Task: estimate the r²SCAN+rVV10 result for Sn2TeSe3 (P-3m1).
Answer: calculated EP at the smallest direct gap 0.00 eV and calculated energy of the absorption threshold above the fundamental gap 0.53 eV

Task: estimate the r2SCAN result for YbAgAs (ytterbium silver arsenide) (P-62m).
Answer: density 9.44 g/cc, energy above the convex hull of competing phases 30 meV per atom, cohesive energy (E_coh) 3.50 eV per atom and DOS at the Fermi level 0.05 per eV per atom

Task: estimate the an optimally tuned hybrid with spin-orbit coupling result for CsLu2F7 (Cmmm).
Answer: calculated band gap 11.80 eV

Task: estimate the RPBE result for the (001) facet of UFe2Si2 (uranium iron silicide) (I4/mmm) (remark: relaxed again to a c axis 6% shorter than its try's).
Answer: H adsorption energy (RPBE) -0.09 eV, *CO adsorption energy ΔE from RPBE -1.26 eV and RPBE-calculated ΔE_ads(H) − ΔE_ads(CO) 1.17 eV

Task: estimate the r2SCAN result for Li2ZnMo2N4 (lithium zinc molybdenum nitride) (R3m).
Answer: mean atomic volume 9.6 A^3/atom

Task: estimate the PBE+D3(BJ) result for a sheet of 1T-platinum diselenide (N = 2 layers).
Answer: cleavage energy 0.71 J m-2

Q: What does PBE give for Nb2HTe4 (R3m)?
A: The ΔHf is -0.46 eV per atom.

Q: What does PBEsol give for ordered Mg0.5Zn0.5O (R-3m) ((0001) biaxial strain, ε∥ = +4.5%, ε⊥ = 0)?
A: The energy difference ΔE with respect to the unstrained lattice is 43.11 meV per atom and the direction-averaged in-plane stress σip (positive for tension) is 15.47 GPa.

Q: What does PBEsol give for potassium tungstate (K2WO4) (C2/m) (under 9 GPa) (remark: doubtful)?
A: The electron band mass is 4.64 m_0.

Q: What does PBEsol give for MgCd2S3 (magnesium cadmium sulfide) (I-4m2)?
A: The ΔHf is -0.88 eV per atom.

Task: estimate the HSE06 result for Ba2Cu2HfSe5 (barium copper hafnium selenide) (C2/m).
Answer: calculated smallest valence-to-conduction band separation at the same k-point 1.01 eV

Task: estimate the r²SCAN+rVV10 result for a neutral Pb vacancy in galena (PbS) (Fm-3m) (32-atom cell, Pb-rich) (remark: doubtful: it includes the strain energy of another functional's geometry).
Answer: formation energy 2.68 eV